1. thallium tungsten oxide (Tl6WO12) (R-3): DFT-r2SCAN unit cell volume (hexagonal axes) 776.9 Å³, number of atoms in the cell 57